Simulation summary

| compound | symmetry | system | experimental value | theory | result |
|---|---|---|---|---|---|
| Mn11Ge8 | Pnma | - | density 7.38 g/cm³ (orthorhombic) | DFT (r2SCAN) | energy above the ground-state hull 27 meV per atom; cohesive energy per atom 3.66 eV/atom; D(E_F) 0.45 per eV per atom; γ_bare 19.9 mJ/(mol K²); ρ_calc 7.35 g/cc |
| Cu2O3 | Fdd2 | - | - | DFT-PBEsol | lowest ω_opt(Γ) (< 0 if imaginary) 138.9 cm-1; average linear thermal expansion coefficient at 300 K 5.962 ×10⁻⁶ K⁻¹; average Grüneisen parameter at 300 K 0.500; isobaric heat capacity C_p at T = 300 K 94.00 J/(mol K); absolute entropy at 298.15 K 90.20 J/(mol K) |
| Pd3Cd | P63/mmc | - | - | PBEsol+DMFT | Sommerfeld constant 1.688 mJ/(mol K²) |
| rhombohedral Cu₃NpBr₈ | R3̄m, #166 | - | - | r2SCAN+rVV10 | energy above the ground-state hull 52 meV per atom; cohesive energy per atom 3.31 eV/atom; D(E_F) 0.66 per eV per atom; γ_bare 18.6 mJ/(mol K²); ρ_calc 5.63 g/cc; formation energy E_f calculated with spin–orbit coupling (SOC) -0.871 eV/atom |
| monoclinic TiPtSi | P2₁/m, #11 | - | - | DFT (r2SCAN) | energy above the ground-state hull 16 meV per atom; cohesive energy per atom 6.06 eV/atom; D(E_F) 0.37 per eV per atom; γ_bare 2.58 mJ/(mol K²); ρ_calc 10.14 g/cc; formation energy E_f calculated with spin–orbit coupling (SOC) -1.044 eV/atom |
| NaGaSi2O6 | C2/c | - | - | harmonic phonons in HSE06 (as a correction to r2SCAN's) | lattice vibrational entropy at 298 K from HSE06 harmonic phonons 151 J/(mol K); HSE06 harmonic constant-volume heat capacity C_V at 298 K 165 J/(mol K); first phononic band gap edge ratio ω_top/ω_bottom from HSE06 (1 when there is no gap) 1.07; HSE06 hybrid-functional frequency of the top Gamma-point mode excluding the LO shift 1068 cm-1; minimum phonon frequency ω_min from the HSE06 hybrid functional (negative if imaginary, otherwise 0) 0 cm-1; lowest HSE06 optical phonon frequency at Γ (negative if imaginary) 117 cm-1 |
| TaNbW4Mo2 | P-4m2 | - | - | DFT (r2SCAN) | energy above the ground-state hull 6 meV per atom; cohesive energy per atom 7.29 eV/atom; D(E_F) 0.42 per eV per atom; γ_bare 8.00 mJ/(mol K²); ρ_calc 15.35 g/cc; formation energy E_f calculated with spin–orbit coupling (SOC) -0.094 eV/atom |
| orthorhombic Tl₂Ag₂F₇ | Cmmm, #65 | - | - | DFT (r2SCAN) | energy above the ground-state hull 75 meV per atom; cohesive energy per atom 3.11 eV/atom; D(E_F) 0.11 per eV per atom; γ_bare 2.8 mJ/(mol K²); ρ_calc 7.50 g/cc; formation energy E_f calculated with spin–orbit coupling (SOC) -1.623 eV/atom |
| rhombohedral Ba₉Sn₅Br₁₆ | R3̄m, #166 | - | - | a learned potential, harmonic, on a structure that the potential relaxed and DFT didn't | ω_upper/ω_lower of the lowest phonon gap (MLIP, 1 if none) 1; zero-point energy from a machine-learned potential 16.3 meV per atom; S_vib (298 K, MLIP) 1458 J/(mol K) |
| tetragonal PrRhNiGeSb | P4/nmm, #129 | with the lattice vectors of PrRhNiSnSb | - | PBEsol+DMFT | Sommerfeld constant 7.995 mJ/(mol K²) |
| TiAu₂Al | - | (110) thin film, approximately 9 Å thick, with Ga on the outermost Al sites | - | PBEsol+DMFT | Sommerfeld constant 19.832 mJ/(mol K²) |
| tetragonal Pd₅Pt₄Zn₄ | I4/m, #87 | - | - | DFT (r2SCAN) | energy above the ground-state hull 32 meV per atom; cohesive energy per atom 4.19 eV/atom; D(E_F) 0.54 per eV per atom; γ_bare 16.6 mJ/(mol K²); ρ_calc 13.89 g/cc; formation energy E_f calculated with spin–orbit coupling (SOC) -0.397 eV/atom |